* PbSnO3 [R3c]: GGA-PBEsol unit cell volume (hexagonal axes, Z = 6) 408.6 Å³, volume per atom 13.62 Å³
* Sc$_{6}$ZnBi$_{2}$ [P-62m, #189]: GGA-PBEsol unit cell volume 204.4 Å³, number of atoms in the cell 9